First-principles data

formula  space group  theory  result
ZnSnN2 (zinc tin nitride)  R3m, no. 160  DFT-LDA  unit cell volume (hexagonal axes, Z = 3) 158.0 Å³
Cs2NiSTe2  P1, no. 1  r2SCAN+rVV10  unit cell volume (12 atoms) 409.3 Å³
RhScSi  Pnma, no. 62  r2SCAN meta-GGA  unit cell volume 190.9 Å³; number of atoms in the cell 12
CsTaW3Te2S6  P63/mmc  r2SCAN+rVV10  unit cell volume (26 atoms) 667.9 Å³
AsIn5PSb3  Imm2, no. 44  PET-OMAD-S (machine-learned potential)  unit cell volume (20 atoms) 626.1 Å³
Nb3O6Sn  P6322, no. 182  DFT (PBEsol)  unit cell volume (20 atoms) 277.5 Å³
Cd2STe  P-4m2, no. 115  RPBE  unit cell volume 129.4 Å³; number of formula units Z 1
Ac2Hg5  Cmcm  r2SCAN meta-GGA  unit cell volume 793.5 Å³; number of formula units Z 4
Al2Mg2SSe4  P-3m1, no. 164  rev-vdW-DF2  unit cell volume 204.5 Å³; number of formula units Z 1; volume per atom 22.72 Å³
Ge2IrLaPd  I-4m2, no. 119  HSE06 hybrid DFT  unit cell volume (10 atoms) 189.5 Å³
Hf3MnIr2  P4/mmm  r2SCAN meta-GGA  unit cell volume 100.6 Å³; number of atoms in the cell 6; volume per atom 16.77 Å³
As2B5Ga2Sb5  R3m, no. 160  r2SCAN meta-GGA  unit cell volume (hexagonal axes, 42 atoms) 820.4 Å³; volume per atom 19.53 Å³
MoO4Sc  Pbcn, no. 60  r2SCAN0  unit cell volume 271.7 Å³; number of atoms in the cell 24; volume per atom 11.32 Å³
Ba2Pd2Al  Fdd2  PET-OMat-S (machine-learned potential)  unit cell volume (Z = 8) 1121 Å³; volume per atom 28.03 Å³
HgMg3Te4  P-43m, no. 215  DFT-LDA  unit cell volume 259.6 Å³; number of atoms in the cell 8
In4N3P  P3m1, no. 156  r2SCAN+SOC  unit cell volume 142.2 Å³; number of formula units Z 1
Ge3N8Sn3  R3, no. 146  PET-OMAD-S (machine-learned potential)  unit cell volume (hexagonal axes, 42 atoms) 549.0 Å³
Ba4SSeTe2  Pmm2, no. 25  HSE06 hybrid DFT  unit cell volume 312.5 Å³; number of atoms in the cell 8; volume per atom 39.07 Å³
Te2O5  P21  r2SCAN+rVV10  unit cell volume 192.5 Å³; number of atoms in the cell 14
Rh2ScTe2Yb  P-4m2, no. 115  DFT (PBEsol)  unit cell volume 125.7 Å³; number of atoms in the cell 6
Al2TeSe  R3m  r2SCAN+rVV10  unit cell volume (hexagonal axes) 337.6 Å³; number of atoms in the cell 12
Ir6SnGe2B6  Fmmm  r2SCAN meta-GGA  unit cell volume 729.3 Å³; number of formula units Z 4; volume per atom 12.15 Å³
SnSiO4  Pmn21  DFT-LDA  unit cell volume 115.4 Å³; number of atoms in the cell 12
Al5InMg2  C222, no. 21  PET-OMat-S (machine-learned potential)  unit cell volume 305.4 Å³; number of formula units Z 2